Task: estimate the r2SCAN meta-GGA result for orthorhombic GaPdNi (Pnma).
Answer: ε′(633 nm) -5.5 and imaginary part of the dielectric constant at a wavelength of 633 nm 18

Q: What does r2SCAN meta-GGA give for orthorhombic CuMgCa (Cmcm)?
A: The ε′(633 nm) is -14 and the imaginary part of the dielectric constant at a wavelength of 633 nm is 9.3.

Task: estimate the r2SCAN meta-GGA result for monoclinic Al5NbZr6 (P2/m).
Answer: ε′(633 nm) -1.3 and imaginary part of the dielectric constant at a wavelength of 633 nm 26

Q: What does r2SCAN meta-GGA give for orthorhombic Ga6AgSc (Cmmm)?
A: The ε′(633 nm) is -25 and the imaginary part of the dielectric constant at a wavelength of 633 nm is 34.

Q: What does r2SCAN meta-GGA give for trigonal Ga2YGe2 (P-3m1)?
A: The ε′(633 nm) is 3.0 and the imaginary part of the dielectric constant at a wavelength of 633 nm is 23.

Q: What does r2SCAN meta-GGA give for ScZr2Ga2 (P4/mbm)?
A: The ε′(633 nm) is -2.8 and the imaginary part of the dielectric constant at a wavelength of 633 nm is 14.

Task: estimate the r2SCAN meta-GGA result for Sr3MgIn (Cmcm).
Answer: ε′(633 nm) -5.8 and imaginary part of the dielectric constant at a wavelength of 633 nm 7.4

Task: estimate the r2SCAN meta-GGA result for tetragonal Nb2Y2Ge2C (I4/mmm).
Answer: ε′(633 nm) 0.78 and imaginary part of the dielectric constant at a wavelength of 633 nm 16

Q: What does r2SCAN meta-GGA give for tetragonal Pd2Ta5 (I4/mmm)?
A: The ε′(633 nm) is 4.2 and the imaginary part of the dielectric constant at a wavelength of 633 nm is 17.

Task: estimate the r2SCAN meta-GGA result for monoclinic Ga3Au2Ba (C2/m).
Answer: ε′(633 nm) -9.3 and imaginary part of the dielectric constant at a wavelength of 633 nm 16

Task: estimate the r2SCAN meta-GGA result for orthorhombic Cu5Ti (Cmmm).
Answer: ε′(633 nm) 9.9 and imaginary part of the dielectric constant at a wavelength of 633 nm 21

Task: estimate the r2SCAN+rVV10 result for tetragonal BiThSb (P4/nmm).
Answer: ε′(633 nm) 12 and imaginary part of the dielectric constant at a wavelength of 633 nm 14